Computed values

wurtzite MgTe, substitutional Al on the Mg site (AlMg); r2SCAN+rVV10 with HSE06 band edges; unpaired electrons (charge +1): 0.00; unpaired electrons (charge 0): 1; unpaired electrons (charge -1): 0.00
Nb2CSb2 in R-3m; r2SCAN+rVV10; reflectance (450 nm): 53 %; reflectance (550 nm): 53 %; reflectance (633 nm): 53 %; reflectance (650 nm): 53 %
PbCaF6 in R-3; HSE12s; calculated band gap: 6.3 eV
GaPt2YGe in P4/nmm; r²SCAN; volume: 18 Å³ per atom
Imm2 Cu2SnTe3(010) on Pnma SrCaSi(100); r2SCAN+rVV10 with HSE06 band edges (remark: this method failed a lab check: a barrier's change between two metals on one substrate); electron barrier: 0.72 eV; hole barrier: 0.12 eV
MnTlCsCl4 in P21/m; r2SCAN+U+rVV10 shifted to the HSE06 gap; refractive index at long wavelengths: 1.80; electronic permittivity: 3.26; refractive index at 589 nm: 1.84; birefringence at long wavelengths: 0.045; birefringence at 589 nm: 0.050; Abbe number: 30
LaSbF8 in P21/m, p-type carriers; HSE06 + spin-orbit coupling (remark: The holes are so heavy that they may hop rather than move in bands, which the calculation assumes); Seebeck coefficient at 600 K (doping 1e+18 per cm³): 835 μV/K; Seebeck coefficient at 600 K (doping 1e+19 per cm³): 637 μV/K; Seebeck coefficient at 600 K (doping 1e+20 per cm³): 438 μV/K; Seebeck coefficient at 600 K (doping 1e+21 per cm³): 238 μV/K
CoNb2 in P-3m1; PBEsol; volume: 15 Å³ per atom
amorphous SiO2/largely crystalline HfO2 with an oxide layer of 3.6×10¹⁴ cations/cm², of which 50% are Li and 50% are Sn; r²SCAN (remark: a learned potential made the glass; this method failed its lab check); threshold shift: -0.306 V; added thickness: 0.932 Å; energy per cation from its crystalline oxide: 0.050 eV
Pt2CoTi3 in P4/mmm; r2SCAN + spin-orbit coupling; orbital moments (spins along c, Co): 0.042 μB; orbital moments (spins along c, Pt): 0.000 μB; orbital moments (spins along a, Co): 0.039 μB; orbital moments (spins along a, Pt): -0.008 μB
Sn2Pb2TeS2Se in Cm; EV93 (remark: doubtful); mean electron mass: 0.17 electron masses
AlNi2O4 in Fd-3m; r2SCAN+U; magnetisation: 0.52 T; spin polarisation at Fermi level: 100 %
film of TiPtGe(110) on PbSe(110); r2SCAN+rVV10; work of separation: 1.92 J/m²; shortest distance across: 2.60 Å
LiZnPO4·H2O in Pna21; HSE06; electronic permittivity: 2.38; refractive index: 1.54; birefringence: 0.025; reflectance below the gap: 0.046; electronic polarisability: 8.04 Å³ per formula unit
UNa8O6 in R-3, at 300 K; r2SCAN+rVV10; lattice thermal conductivity: 4.2 W/(m K); isotopically pure lattice thermal conductivity: 4.2 W/(m K); lattice thermal conductivity in 100 nm grains: 2.8 W/(m K); lattice thermal diffusivity: 2.0 mm²/s; isochoric heat capacity: 2.12 MJ/(m³ K); heat capacity weighted anharmonic linewidth percent of frequency: 2.7
Zr4TaAl3 in I4/mcm; r²SCAN; energy of the cheapest swap of two unlike atoms: 0.63 eV
P-43m Cu3TaS4(100) on Fd-3m Ge(100), fit 2; r2SCAN+rVV10 with HSE06 band edges; valence offset (film less substrate): -1.11 eV; conduction offset (film less substrate): 1.06 eV
MgCs2Br4 in I4/mmm; DD-RSH-CAM with spin-orbit coupling; calculated excess of the least direct gap over the band gap by DD-RSH-CAM: 0.12 eV
Ag2Al5 in R-3m; r²SCAN; elongation of the equilibrium shape: 1.31; flatness of the equilibrium shape: 1; mean surface energy of the equilibrium shape: 0.814 J/m²; formation energy of a 5 nm particle: 0.102 eV per atom; sphericity of the equilibrium shape: 0.87
Rh2MgB in Pmma; r²SCAN; unscreened plasma energy of free electrons: 5.21 eV; least unscreened plasma energy over polarisations: 4.49 eV; lowest plasmon: 16.65 eV; plasmonic quality −ε1/ε2 at 633 nm: 0.12; sunlight absorbed by an opaque piece: 42 %; daylight through a 10 nm film: 32 %
film of InS(100) on Cu3VSe4(110); r2SCAN+rVV10; work of separation: 0.632 J/m²; shortest distance across: 2.28 Å; interface dipole: 1.13 eV
Ga2CoFe5 in Pbam; r²SCAN; largest atomic moment: 2.72 μB; magnetisation: 1.724 T; size of the spin polarisation at Fermi level: 1 %; lead of parallel spins over the best other order: 135 meV per magnetic atom
GaVPt2 in P4/mmm; r²SCAN; interband ε2 (0.5 eV): 55; interband ε2 (0.75 eV): 41; interband ε2 (1 eV): 42; interband ε2 (1.25 eV): 33; interband ε2 (1.5 eV): 26; interband ε2 (2 eV): 23
zirconium hafnium silicon magnesium oxide glass (Hf/(Zr+Hf+Si+Mg) = 0.25, Si/(Zr+Hf+Si+Mg) = 0.25, Mg/(Zr+Hf+Si+Mg) = 0.2); r²SCAN (remark: a learned potential made the glass); static dielectric constant: 13.823